Computed values

Sc₄Pd₂In₅ (space group P2/m) by r²SCAN -> bulk modulus 79 GPa
TaIrAl (space group I4mm) by PET-OMat-S (machine-learned potential) -> mean atomic volume 15.5 A^3/atom
SrCuCrS₃ (space group Cmcm), 300 K by r²SCAN -> median heat-carrier speed in the least thermally conductive direction 2.0 km/s, median heat-carrier lifetime in the least thermally conductive direction 7.5 ps
La2Nd2H (space group P4/mmm), neutral Nd vacancy, site 1a at 0 0 0, Nd-rich by r²SCAN+rVV10 -> formation energy 1.53 eV